1. CuMgInTe3 (Cm), Mg-on-Cu antisite: r²SCAN+rVV10 with HSE06 band edges transition level ε(+1/0) measured from the VBM 1.40 eV, transition level ε(+1/0) measured down from the CBM 0.02 eV
2. a-Al2HfO5, substitutional Si on the O site, mean over sites: r2SCAN (remark: the same calculation in HSE06 failed its lab check; a learned potential made the glass) transition level ε(+2/-2) measured from the VBM 3.36 eV
3. AgMg2AlTe4 (I-42m), substitutional Sr on the Ag site: r²SCAN+rVV10 with HSE06 band edges transition level ε(+1/-1) measured from the VBM 2.37 eV, transition level ε(+1/-1) measured down from the CBM 0.31 eV
4. Cd3O2S (Cc), S-on-Cd antisite, site 4a at 0 0.08 0: HSE06 transition level ε(+4/+3) measured from the VBM 0.93 eV, transition level ε(+4/+3) measured down from the CBM 0.21 eV, transition level ε(+3/+2) measured from the VBM 1.02 eV, transition level ε(+3/+2) measured down from the CBM 0.12 eV
5. La2CuGaSe5 (Cmc21), Se monovacancy, site 4a at 0 0.31 0.34: DD-RSH-CAM transition level ε(+2/0) measured from the VBM 1.10 eV, transition level ε(+2/0) measured down from the CBM 0.50 eV
6. K2SrP4O12 (I-4), K on Sr's site: r²SCAN with HSE06 band edges (remark: further charges may be stable) transition level ε(0/-1) measured from the VBM 2.03 eV, transition level ε(0/-1) measured down from the CBM 5.61 eV
7. CdZnTe2 (P-4m2), Li on Cd's site: r²SCAN+rVV10 with HSE06 band edges transition level ε(0/-1) measured from the VBM 0.06 eV, transition level ε(0/-1) measured down from the CBM 1.76 eV
8. o-HfO2 (Pca21), complex of substitutional Si on the Hf site and substitutional N on the O site: PBE0 (remark: N_O–Si_Hf(+4) has rearranged away from the named sites) transition level ε(+4/+3) measured from the VBM 1.90 eV
9. Sr2ZnBiP (P21/m), Sr monovacancy, site 2e at 0.19 0.25 0.39: HSE06 transition level ε(0/-1) measured from the VBM 0.00 eV, transition level ε(0/-1) measured down from the CBM 0.84 eV, transition level ε(-1/-2) measured from the VBM 0.03 eV, transition level ε(-1/-2) measured down from the CBM 0.81 eV
10. MgCd2ZnO4 (Imma), substitutional In on the Cd site, site 4a at 0 0 0: r²SCAN with HSE06 band edges (remark: further charges may be stable; Its formation energy is below zero at every Fermi level, so either the crystal takes up this defect in bulk, or a competing phase that would limit it isn't listed) transition level ε(+1/0) measured from the VBM 1.92 eV, transition level ε(+1/0) measured down from the CBM 0.01 eV
11. Sr7Hf(BO3)6 (R-3), interstitial H: HSE06 transition level ε(+1/-1) measured from the VBM 3.59 eV, transition level ε(+1/-1) measured down from the CBM 2.53 eV
12. monoclinic Ga2O3, complex of substitutional S on the O site and substitutional Fe on the Ga site: HSE06 (remark: Fe_Ga–S_O(+6) may not be converged; Fe_Ga–S_O(+5) may not be converged; the host may rearrange around Fe_Ga–S_O(+5); the host may rearrange around Fe_Ga–S_O(+6)) transition level ε(+6/+5) measured from the VBM 0.46 eV, transition level ε(+6/+5) measured down from the CBM 3.72 eV
13. hafnon (HfSiO4), substitutional La on the Hf site: HSE06 transition level ε(+1/0) measured from the VBM 0.33 eV, transition level ε(+1/0) measured down from the CBM 6.91 eV, transition level ε(0/-1) measured from the VBM 0.52 eV, transition level ε(0/-1) measured down from the CBM 6.72 eV
14. Mg2BrCl3 (R-3m), substitutional S on the Cl site: r²SCAN+rVV10 with HSE06 band edges transition level ε(+1/0) measured from the VBM 1.08 eV, transition level ε(+1/0) measured down from the CBM 5.44 eV, transition level ε(0/-1) measured from the VBM 2.56 eV, transition level ε(0/-1) measured down from the CBM 3.96 eV
15. La3Au3Bi4 (I-43d), Bi interstitial: r²SCAN+rVV10 with HSE06 band edges transition level ε(+3/+2) measured from the VBM 0.29 eV, transition level ε(+3/+2) measured down from the CBM 0.48 eV, transition level ε(+2/+1) measured from the VBM 0.42 eV, transition level ε(+2/+1) measured down from the CBM 0.35 eV, transition level ε(+1/0) measured from the VBM 0.75 eV, transition level ε(+1/0) measured down from the CBM 0.02 eV
16. a-Y2O3, substitutional Ge on the Y site, mean over sites: r2SCAN (remark: the same calculation in HSE06 failed its lab check; a learned potential made the glass) transition level ε(+1/0) measured from the VBM 3.03 eV, transition level ε(0/-1) measured from the VBM 1.53 eV, transition level ε(+1/-1) measured from the VBM 2.28 eV
17. CsTmZnSe3 (Cmcm), substitutional N on the Se site, site 4c at 0 0.95 0.25: r²SCAN+rVV10 with HSE06 band edges (remark: further charges may be stable; 4f levels left out) transition level ε(0/-1) measured from the VBM 0.43 eV, transition level ε(0/-1) measured down from the CBM 2.64 eV
18. CuAl3As2Se2 (P-4m2), Cu vacancy: DD-RSH-CAM transition level ε(0/-1) measured from the VBM 0.14 eV, transition level ε(0/-1) measured down from the CBM 2.30 eV
19. Nb3TeI7 (P3m1), substitutional O on the I site, site 3d at 0.83 0.17 0.74: HSE06 transition level ε(+1/0) measured from the VBM 0.37 eV, transition level ε(+1/0) measured down from the CBM 0.80 eV, transition level ε(0/-1) measured from the VBM 1.01 eV, transition level ε(0/-1) measured down from the CBM 0.16 eV
20. Ba3Dy4O9 (R32), O monovacancy: DD-RSH-CAM (remark: further charges may be stable; The perfect crystal gains by a distortion that a defect or a carrier set off in another calculation, so it is probably unstable at 0 K, and these numbers are for the undistorted form; 4f levels left out) transition level ε(+2/+1) measured from the VBM 3.87 eV, transition level ε(+2/+1) measured down from the CBM 2.15 eV, transition level ε(+1/0) measured from the VBM 4.90 eV, transition level ε(+1/0) measured down from the CBM 1.12 eV
21. MgZnSe2 (Cm), Zn on Se's site, site 2a at 0.93 0 0.32: DD-RSH-CAM (remark: further charges may be stable) transition level ε(-1/-2) measured from the VBM 3.73 eV, transition level ε(-1/-2) measured down from the CBM 0.05 eV
22. 2H-MoS2 (P63/mmc), F on S's site next to N on S's site: HSE06 transition level ε(0/-1) measured from the VBM 1.11 eV, transition level ε(0/-1) measured down from the CBM 0.32 eV
23. diamond (C), substitutional Al atom: HSE06 transition level ε(+1/0) measured from the VBM 0.09 eV, transition level ε(+1/0) measured down from the CBM 5.22 eV, transition level ε(0/-1) measured from the VBM 0.88 eV, transition level ε(0/-1) measured down from the CBM 4.43 eV
24. MgTi2O2(PO4)2 (P21/c), substitutional Cl on the O site, site 4e at 0.23 0.16 1.0: r²SCAN with HSE06 band edges (remark: further charges may be stable) transition level ε(+1/0) measured from the VBM 3.68 eV, transition level ε(+1/0) measured down from the CBM 1.39 eV
25. Ba2TiSnO6 (Fm-3m), Sn on Ba's site: HSE06 transition level ε(+2/0) measured from the VBM 1.58 eV, transition level ε(+2/0) measured down from the CBM 2.90 eV
26. MgCrO4 (Cmcm), O monovacancy, site 8f at 0 0.25 0.04: DD-RSH-CAM (remark: further charges may be stable) transition level ε(+2/+1) measured from the VBM 1.42 eV, transition level ε(+2/+1) measured down from the CBM 4.22 eV, transition level ε(+1/0) measured from the VBM 3.78 eV, transition level ε(+1/0) measured down from the CBM 1.86 eV
27. SrGeTeO6 (P312), substitutional F on the O site: r²SCAN with HSE06 band edges transition level ε(+1/0) measured from the VBM 3.88 eV, transition level ε(+1/0) measured down from the CBM 1.25 eV, transition level ε(0/-1) measured from the VBM 3.89 eV, transition level ε(0/-1) measured down from the CBM 1.24 eV
28. CdZn2Te3 (Cc), interstitial H: HSE06 transition level ε(+1/-1) measured from the VBM 1.15 eV, transition level ε(+1/-1) measured down from the CBM 0.86 eV
29. KBH4 (P42/nmc), K monovacancy: r²SCAN with HSE06 band edges transition level ε(+1/-1) measured from the VBM 2.87 eV, transition level ε(+1/-1) measured down from the CBM 4.53 eV
30. MgNH (P6/m), substitutional Zn on the Mg site, site 6k at 0.13 0.72 0.5: r²SCAN with HSE06 band edges transition level ε(+1/0) measured from the VBM 0.61 eV, transition level ε(+1/0) measured down from the CBM 2.90 eV
31. BaAlNbO5 (C2/c), substitutional Ti on the Nb site: HSE06 transition level ε(+2/+1) measured from the VBM 1.03 eV, transition level ε(+2/+1) measured down from the CBM 3.45 eV, transition level ε(+1/-1) measured from the VBM 1.29 eV, transition level ε(+1/-1) measured down from the CBM 3.19 eV
32. AgHg2GaS4 (I-42m), Ga monovacancy: HSE06 (remark: further charges may be stable) transition level ε(+3/+1) measured from the VBM 0.76 eV, transition level ε(+3/+1) measured down from the CBM 0.43 eV, transition level ε(+1/-1) measured from the VBM 0.91 eV, transition level ε(+1/-1) measured down from the CBM 0.28 eV